We ran r²SCAN+rVV10 on Nb<sub>2</sub>C(100) on top of Sb(01-15) and found that its work of interfacial separation is 2.29 J/m^2, its shortest interfacial contact distance is 2.22 Å and its ΔΦ (film relative to the substrate) is -0.953 eV. When γ-In<sub>2</sub>Se<sub>3</sub> is calculated with r²SCAN+rVV10 with independent particles and HSE06's gap, the difference in optical absorption threshold between polarizations is 0.12 eV, the high-frequency dielectric constant ε<sub>∞</sub> in the independent-particle approximation is 6.86, the theoretical maximum solar cell efficiency for a film 500 nm thick is 19.8 % and the optical absorption coefficient α at 589 nm is 0.98 per μm. In experiments on In2Se3 (phase not stated), the electronic permittivity is 9.53.